According to r2SCAN+U+rVV10, MoTlLiCl$_{6}$ (C2, no. 5) has an E$_{hull}$ of 65 meV per atom, a calculated density of 3.57 g/cm3 and a formation energy with SOC of -1.290 eV atom⁻¹.
Experimentally, ZnCr2O4 (Fd-3m) has a density of 5290 kg/m³. According to r2SCAN+U, ZnCr2O4 (Fd-3m) has an E$_{hull}$ of 0.0 meV per atom and a calculated density of 5.36 g/cm3.
According to r²SCAN, NpPdNa$_{2}$O$_{6}$ (R-3, no. 148) has an E$_{hull}$ of 45 meV per atom, an E$_{coh}$ of 4.74 eV atom⁻¹, a calculated density of 6.60 g/cm3 and a formation energy with SOC of -2.012 eV atom⁻¹.
According to r²SCAN, CuNa$_{2}$As (Cmcm, no. 63) has an E$_{hull}$ of 0.0 meV per atom, an E$_{coh}$ of 2.70 eV atom⁻¹ and a calculated density of 3.70 g/cm3.